At the r2SCAN meta-GGA level, Hf3CeN4 (space group No. 166) shows a states at the Fermi level of 0.39 per eV per atom.
According to r2SCAN meta-GGA, CaRhAl4 (space group Pmma) has a states at the Fermi level of 0.25 per eV per atom.
According to r2SCAN meta-GGA, Nb2Ru5AlSi2 (space group P4/mbm) has a states at the Fermi level of 0.27 per eV per atom.
According to r2SCAN meta-GGA, Ta2IrPd (space group P4/mmm) has a states at the Fermi level of 0.69 per eV per atom.